Calculated properties

Crystal; Space group; Case; Method; Remark; Result
Zr2VMo; #225; -; AM05+SOC; not the ground state; "density of states within about 0.2 eV of the Fermi energy 1.302 states/eV per atom; max. atomic spin moment ms 1.959 Bohr magnetons; magnitude of the largest atomic orbital magnetic moment 0.055 Bohr magnetons"
CaZn2GeSi; I-4m2; -; DFT-LDA; -; density of states within about 0.2 eV of the Fermi energy 0.169 states/eV per atom
TaNbN2; Pmm2; -; HSE12s; -; density of states within about 0.2 eV of the Fermi energy 0.024 states/eV per atom
Sb2B3P4As; #160; -; DFT-LDA; -; density of states within about 0.2 eV of the Fermi energy 0.286 states/eV per atom
K2SrIn; P4/mmm; -; mBEEF; -; density of states within about 0.2 eV of the Fermi energy 1.056 states/eV per atom
ZrV3C4; Pmm2; on the lattice of TiV3C4; HSE06 hybrid DFT; -; density of states within about 0.2 eV of the Fermi energy 0.309 states/eV per atom
ScCdIn2; #123; -; r2SCAN meta-GGA; -; "density of states within about 0.2 eV of the Fermi energy 0.336 states/eV per atom; Fermi-surface average of vF 7.941 10⁵ m/s"
LuPd2Ag; #123; -; TM; -; "density of states within about 0.2 eV of the Fermi energy 0.447 states/eV per atom; Fermi-surface average of vF 2.729 10⁵ m/s"
NiSn; #194; -; WC; -; "density of states within about 0.2 eV of the Fermi energy 0.517 states/eV per atom; Fermi-surface average of vF 7.029 10⁵ m/s"
Sr2FeMoSe6; Fm-3m; -; DFT (PBEsol); -; "density of states within about 0.2 eV of the Fermi energy 0.901 states/eV per atom; spin polarisation of the electronic states near the Fermi level -3.57 %"
Ag2Pd2SbAs; #99; -; r2SCAN meta-GGA; -; density of states within about 0.2 eV of the Fermi energy 0.368 states/eV per atom
InLaPt4; #216; -; HSE03; -; density of states within about 0.2 eV of the Fermi energy 0.399 states/eV per atom
Ni2AsSe2; -; sheet, two layers, turned 180°, Se over Se; HSE06+D3(BJ); -; density of states within about 0.2 eV of the Fermi energy 0.283 states/eV per atom
In3AlSb2As2; #160; +1.2% biaxial strain in the (0001) plane; optB86b-vdW; -; density of states within about 0.2 eV of the Fermi energy 0.042 states/eV per atom
CdZn4Al2; #12; -; HSE06 hybrid DFT; doubtful; density of states within about 0.2 eV of the Fermi energy 0.290 states/eV per atom
KAgCl3; #167; +1.6% biaxial strain in the (0001) plane, other dimensions held; DFT (PBEsol); -; "density of states within about 0.2 eV of the Fermi energy 0.262 states/eV per atom; strain energy Es 2.945 meV per atom; average of the two in-plane principal stresses (tension taken as positive) 1.275 GPa"
CaPdNiP2; I-4m2; -; DFT (PBEsol); -; "density of states within about 0.2 eV of the Fermi energy 0.416 states/eV per atom; Voigt–Reuss–Hill shear modulus 60.65 GPa; Hill-averaged Young's modulus 157.3 GPa; elastic tensor component C11 208.6 GPa; elastic tensor component C12 63.45 GPa; elastic tensor component C13 98.60 GPa"
BaLaZn2Si2; #164; +2% biaxial strain in the (0001) plane, other dimensions held; r2SCAN+D3(BJ)-ATM+SOC; -; "density of states within about 0.2 eV of the Fermi energy 0.530 states/eV per atom; strain energy Es 9.928 meV per atom; average of the two in-plane principal stresses (tension taken as positive) 3.130 GPa"
PtNb2S6; #12; at 2 GPa; DFT-LDA; -; density of states within about 0.2 eV of the Fermi energy 0.177 states/eV per atom
MgLa2Y; #123; -; HSEsol; -; "density of states within about 0.2 eV of the Fermi energy 1.151 states/eV per atom; Fermi-surface average of vF 3.182 10⁵ m/s"
Fe5Sn(10-10) slab; #164; 7.1 Å film; r2SCAN meta-GGA; -; "density of states within about 0.2 eV of the Fermi energy 0.672 states/eV per atom; spin polarisation of the electronic states near the Fermi level -40.25 %; max. atomic spin moment ms 2.950 Bohr magnetons"
CuSn4; P4/nbm; (101) surface, 4.3 Å film; DFT-LDA; -; density of states within about 0.2 eV of the Fermi energy 0.429 states/eV per atom
orthorhombic chromium monoboride; -; -; PBEsol+SOC; -; density of states within about 0.2 eV of the Fermi energy 0.670 states/eV per atom
zirconium(IV) telluride; #186; -; DFT-LDA; -; density of states within about 0.2 eV of the Fermi energy 0.345 states/eV per atom
rutile vanadium(IV) oxide; #136; at 4.5 GPa; DFT (PBEsol); -; "density of states within about 0.2 eV of the Fermi energy 0.499 states/eV per atom; spin polarisation of the electronic states near the Fermi level 76.13 %; max. atomic spin moment ms 0.841 Bohr magnetons"
Zr4InB2Se; P-6m2; on the lattice of Zr4InC2Se; r2SCAN+rVV10; -; density of states within about 0.2 eV of the Fermi energy 0.427 states/eV per atom
TaVNi6; Cmmm; +1% uniaxial strain along [100]; LDA (VWN); -; density of states within about 0.2 eV of the Fermi energy 0.557 states/eV per atom
BaAuGe3; #107; on the lattice of BaIrGe3; MS2; -; density of states within about 0.2 eV of the Fermi energy 0.221 states/eV per atom
BaCuSn3; #107; +1% biaxial strain in the (100) plane; r2SCAN meta-GGA; -; "density of states within about 0.2 eV of the Fermi energy 0.238 states/eV per atom; strain energy Es 1.159 meV per atom; average of the two in-plane principal stresses (tension taken as positive) 0.584 GPa"
CaCuSiGe2; #107; -; r2SCAN meta-GGA; -; "density of states within about 0.2 eV of the Fermi energy 0.192 states/eV per atom; orientationally averaged unscreened plasma frequency 5.545 eV; in-plane Drude plasma frequency 6.564 eV; ħω_p,c 2.468 eV; ⟨ρλ⟩ (orientational average) 19.65 10⁻¹⁶ Ω m²; ab-plane ρ × λ 14.67 10⁻¹⁶ Ω m²"
Pd3InSn2(100) slab; #63; 12.2 Å film; HISS; -; density of states within about 0.2 eV of the Fermi energy 0.381 states/eV per atom
ScTi2NiO6; #146; -; PBEsol+SOC; -; "density of states within about 0.2 eV of the Fermi energy 0.505 states/eV per atom; max. atomic spin moment ms 1.229 Bohr magnetons; magnitude of the largest atomic orbital magnetic moment 0.146 Bohr magnetons"